First-principles data

At the DFT (r2SCAN) level, ScCo2Zn10 (Cmcm) shows a M_tot per f.u. of 0.00 Bohr magnetons.
According to r2SCAN+rVV10, Ba2Se3 (#109) has a M_tot per f.u. of 0.00 Bohr magnetons.
At the r2SCAN+rVV10 level, body-centered tetragonal ZnO shows a M_tot per f.u. of 0.00 Bohr magnetons.
According to DFT-PBEsol, ThCoAl (#12) has a M_tot per f.u. of 0.00 Bohr magnetons.
At the DFT (r2SCAN) level, Ho4GaGe3 (#25) (remark: 4f moments left out) shows a M_tot per f.u. of 0.00 Bohr magnetons.
According to r2SCAN+rVV10, Mg3GeSe4 (#129) has a M_tot per f.u. of 0.00 Bohr magnetons.
According to DFT (r2SCAN), CeAm2O6 (#164) has a M_tot per f.u. of 10.00 Bohr magnetons.
At the hybrid DFT (HSE06) level, CaWO4 (I41/amd) shows a M_tot per f.u. of 0.00 Bohr magnetons.